First-principles data

Task: estimate the r2SCAN result for MgB2C2 in Pnnm.
Answer: unit cell volume 92.00 Å³, number of formula units Z 2 and volume per atom 9.200 Å³

Q: What does r2SCAN give for ZnRh23Nb8 in P4/mmm, no. 123?
A: The unit cell volume is 462.7 Å³, the number of atoms in the cell is 32 and the volume per atom is 14.46 Å³.

Task: estimate the PET-OMAD-S (machine-learned potential) result for RhAsTe in Pmn21, no. 31.
Answer: unit cell volume 121.8 Å³, number of formula units Z 2 and volume per atom 20.30 Å³

Q: What does r2SCAN give for Co4HfLu in F-43m, no. 216?
A: The unit cell volume (24 atoms) is 337.2 Å³.

Q: What does PET-OMat-S (machine-learned potential) give for In2PtPd in Immm, no. 71?
A: The unit cell volume is 145.4 Å³ and the number of atoms in the cell is 8.

Task: estimate the PBEsol result for indium niobate (InNbO4) in P-4m2, no. 115.
Answer: unit cell volume (6 atoms) 66.91 Å³ and volume per atom 11.15 Å³

Q: What does r2SCAN give for PdCo4 in P-3m1, no. 164?
A: The unit cell volume is 117.1 Å³ and the number of atoms in the cell is 10.

Q: What does optB88-vdW give for ordered Sn0.5Si0.5O2 in C2, no. 5?
A: The unit cell volume (24 atoms) is 397.4 Å³ and the volume per atom is 16.56 Å³.

Q: What does r2SCAN give for In4As3Sb in P3m1?
A: The unit cell volume is 241.3 Å³ and the number of formula units Z is 1.

Q: What does r2SCAN+rVV10 give for BeCs4P2 in R-3m, no. 166?
A: The unit cell volume (hexagonal axes, 21 atoms) is 831.2 Å³ and the volume per atom is 39.58 Å³.

Task: estimate the r2SCAN result for NbZrBaSe5 in P-1, no. 2.
Answer: unit cell volume 444.3 Å³ and number of atoms in the cell 16

Task: estimate the r2SCAN+U+rVV10 result for Co2MgSi4O10F2 in C2/m, no. 12.
Answer: unit cell volume (38 atoms) 446.1 Å³

Task: estimate the r2SCAN result for Ga2InHf in Cmcm, no. 63.
Answer: unit cell volume (Z = 40) 3126 Å³

Task: estimate the r2SCAN result for ZnMgSeS in P1, no. 1.
Answer: unit cell volume (8 atoms) 177.9 Å³

Task: estimate the optB88-vdW result for ScS2 in C2/m, no. 12.
Answer: unit cell volume 237.9 Å³ and number of atoms in the cell 12

Q: What does HSE06 give for HfNi2Si2 in I4/mmm?
A: The unit cell volume (Z = 2) is 133.6 Å³.

Q: What does PBEsol give for CaAu3P2 in P63/mmc?
A: The unit cell volume (12 atoms) is 253.6 Å³.

Task: estimate the PBE result for ordered Sc0.5In0.5N in R3m, no. 160.
Answer: unit cell volume (hexagonal axes) 184.0 Å³ and number of atoms in the cell 12

Q: What does r2SCAN+U give for CrSr2F6 in P42/mnm, no. 136?
A: The unit cell volume (18 atoms) is 303.5 Å³.

Task: estimate the r2SCAN+rVV10 result for Cd2HgBr4Cl2 in R-3m, no. 166.
Answer: unit cell volume (hexagonal axes, Z = 3) 744.1 Å³

Q: What does HSE06 give for ZnLi2Sc3 in P4/mmm, no. 123?
A: The unit cell volume (Z = 1) is 122.6 Å³.

Task: estimate the LDA result for PdHf2 in I4/mmm, no. 139.
Answer: unit cell volume (6 atoms) 109.6 Å³

Task: estimate the PET-OMat-S+D3(BJ) (machine-learned potential) result for vanadyl phosphate (VPO5) in C2/c, no. 15.
Answer: unit cell volume (28 atoms) 318.3 Å³ and volume per atom 11.37 Å³

Q: What does PBEsol give for Cd2Sn2PbTe5 in I4mm, no. 107?
A: The unit cell volume is 598.4 Å³ and the number of atoms in the cell is 20.

Task: estimate the PET-OMat-S (machine-learned potential) result for La2CdSn in Amm2.
Answer: unit cell volume 259.8 Å³ and number of atoms in the cell 8

Task: estimate the AM05 result for Pd8Mo3Nb in C2/m, no. 12.
Answer: unit cell volume 351.4 Å³ and number of formula units Z 2

Task: estimate the r2SCAN result for GeSc2Se2Te2 in I-4m2, no. 119.
Answer: unit cell volume 372.5 Å³ and number of atoms in the cell 14

Task: estimate the r2SCAN result for Ba(N3)2 in P21/m.
Answer: unit cell volume (14 atoms) 227.5 Å³

Q: What does GFN1-xTB (tight binding) give for ordered Sn0.25Si0.25Ge0.5 in P-4m2, no. 115?
A: The unit cell volume is 100.9 Å³, the number of atoms in the cell is 4 and the volume per atom is 25.24 Å³.

Q: What does r2SCAN+rVV10 give for CsCl-type rubidium hydride?
A: The unit cell volume (Z = 1) is 44.04 Å³ and the volume per atom is 22.02 Å³.

Q: What does PBE give for HfCrScO5 in Cc, no. 9?
A: The unit cell volume is 366.1 Å³ and the number of formula units Z is 4.

Task: estimate the r2SCAN+D4 result for GaGe2Te in P-3m1, no. 164.
Answer: unit cell volume (Z = 2) 212.0 Å³